First-principles data

GeLu2Te [I-42d] / OFR2 / volume of the conventional unit cell: 552.8 Å³ / number of atoms in the cell: 16 / volume per atom: 34.55 Å³
MnO12Rb6W2 [C2/m] / r2SCAN+U / volume of the conventional unit cell (Z = 4): 1670 Å³
Fe3MoPt4 [P4/mmm] / r2SCAN / volume of the conventional unit cell (Z = 1): 113.8 Å³
AsInMnO5 [P1] / r2SCAN+U+rVV10 / volume of the conventional unit cell: 402.6 Å³ / number of formula units Z: 4 / volume per atom: 12.58 Å³
Cu2Fe3O24P6Ti [P1] / r2SCAN+U / volume of the conventional unit cell: 429.8 Å³ / number of formula units Z: 1 / volume per atom: 11.94 Å³
Mn2NiIn3 [P4/mmm] / PBEsol / volume of the conventional unit cell (Z = 1): 96.21 Å³
MgCr2Al10 [Cmcm] / r2SCAN / volume of the conventional unit cell: 848.1 Å³ / number of formula units Z: 4 / volume per atom: 16.31 Å³
H3PdRb3 [P4/mbm] / r2SCAN / volume of the conventional unit cell: 337.8 Å³ / number of formula units Z: 2
BeMoN2 [P63/mmc] / r2SCAN / volume of the conventional unit cell (8 atoms): 66.08 Å³
CsCl-type AlPd / MS-PBEl / volume of the conventional unit cell: 28.48 Å³ / number of formula units Z: 1
Cu2PtSc8 [C2/m] / r2SCAN / volume of the conventional unit cell (Z = 2): 450.3 Å³
CoGa2Mg2 [I4/mmm] / r2SCAN / volume of the conventional unit cell (10 atoms): 163.3 Å³
ScInZr2O4 [Cmmm] / MACE-MPA-0 (machine-learned potential) / volume of the conventional unit cell (Z = 2): 212.7 Å³
B2C2Ti2W [P-6m2] / r2SCAN+rVV10 / volume of the conventional unit cell: 66.15 Å³ / number of formula units Z: 1
AlInLi2S3Se [P1] / HSE06 / volume of the conventional unit cell: 176.5 Å³ / number of formula units Z: 1 / volume per atom: 22.07 Å³
ZrNi2Si2 [I4/mmm] / r2SCAN / volume of the conventional unit cell: 135.6 Å³ / number of atoms in the cell: 10 / volume per atom: 13.56 Å³